BaCa$_4$Zn in P4/mmm, #123, neutral hydrogen interstitial (H$_{i}$), 24-site supercell
functional: HSE06
DOS within ~0.4 eV of E$_F$: 0.871 states/eV per atom

Ni5AgIn9 in P31m, +2% biaxial strain in the (0001) plane
functional: HSE06
DOS within ~0.4 eV of E$_F$: 0.257 states/eV per atom
average in-plane stress (tensile positive): 3.314 GPa

Co2Sn3 in C2/m
functional: PBEsol
DOS within ~0.4 eV of E$_F$: 0.652 states/eV per atom
energy difference ΔE with respect to the P63/mmc phase: 89.61 meV atom⁻¹

C$_3$Ti$_2$V in P4/mmm, #123
functional: r²SCAN+SOC
DOS within ~0.4 eV of E$_F$: 0.329 states/eV per atom

CCr$_2$N in P$\bar{6}$m2, #187
functional: PBEsol
DOS within ~0.4 eV of E$_F$: 0.493 states/eV per atom

Hf$_3$Ni$_4$Ti$_3$Zn$_2$ in I4/mmm, #139, I4/mmm site ordering, fraction of unlike pairs = 78%
functional: r2SCAN
DOS within ~0.4 eV of E$_F$: 1.069 states/eV per atom
energy per atom referenced to the I4/mmm-ordered phase with 100% unlike pairs: 1.147 meV atom⁻¹

Nb$_4$TaTi$_4$ in Fmm2, #42
functional: PBEsol
DOS within ~0.4 eV of E$_F$: 1.565 states/eV per atom
highest Gamma-point phonon wavenumber of the calculated cell: 209.6 1/cm
ΔE$_{mix}$ vs. Fmmm Ta$_5$Nb$_4$ and Fmmm Ti$_5$Nb$_4$: 12.87 meV atom⁻¹

Mo$_2$N$_4$TaW in Amm2, #38
functional: LDA
DOS within ~0.4 eV of E$_F$: 0.432 states/eV per atom

Hf3Se4Te2 in P3m1
functional: TM
DOS within ~0.4 eV of E$_F$: 0.181 states/eV per atom

Nb4GaS8 in F-43m, neutral Nb vacancy, 26-atom cell
functional: LDA
DOS within ~0.4 eV of E$_F$: 0.484 states/eV per atom

Ca$_3$Cu$_2$Sb$_4$Zn$_2$ in P$\bar{3}$m1, #164, cadmium on the zinc site (Cd$_{Zn}$), substitution level 1/6
functional: HSEsol
remark: doubtful: the average over energy may be far from the value at the Fermi level itself, and can even change the other way
DOS within ~0.4 eV of E$_F$: 0.028 states/eV per atom

211 MAX phase AlCNb$_2$, chromium on the niobium site (Cr$_{Nb}$), substitution level 1/16
functional: HSE12s
DOS within ~0.4 eV of E$_F$: 0.292 states/eV per atom